When alpha-Al$_{4}$SiC$_{4}$ is calculated with a calculation of effective masses (r2SCAN on HSE06's structure, without spin-orbit coupling), the energy separation between the highest and second-highest valence bands at the VBM k-point is 0.00 eV.